{"compound": "orthorhombic Al2 Sn1 Ti3", "space_group": "Cmmm", "method": "r²SCAN", "E_hull [meV atom⁻¹]": 38, "cohesive energy per atom [eV per atom]": 4.49, "D(EF) [per eV per atom]": 0.54, "bare linear specific-heat coefficient γb [mJ/(mol K²)]": 7.62, "ρ_calc [g/cm3]": 5.14, "formation energy per atom including spin-orbit coupling [eV per atom]": -0.405}
{"compound": "orthorhombic Cr2 Mn1", "space_group": "Cmcm", "system": "biaxially strained by -1.6% in the (010) plane", "method": "PBEsol+DMFT", "γ [mJ/(mol K²)]": 12.513}
{"compound": "Sr4TlSn3", "space_group": "Pmm2", "method": "r²SCAN", "E_hull [meV atom⁻¹]": 0.0, "cohesive energy per atom [eV per atom]": 3.12, "D(EF) [per eV per atom]": 0.26, "bare linear specific-heat coefficient γb [mJ/(mol K²)]": 4.80, "ρ_calc [g/cm3]": 5.36, "formation energy per atom including spin-orbit coupling [eV per atom]": -0.754}
{"compound": "monoclinic Ca2 Hf3 S8", "space_group": "C2/m", "method": "r²SCAN", "heat capacity at constant volume (50 K) [J/(mol K)]": 77, "heat capacity at constant volume (100 K) [J/(mol K)]": 174, "heat capacity at constant volume (200 K) [J/(mol K)]": 266, "heat capacity at constant volume (298 K) [J/(mol K)]": 296, "heat capacity at constant volume (600 K) [J/(mol K)]": 317, "heat capacity at constant volume (1000 K) [J/(mol K)]": 321}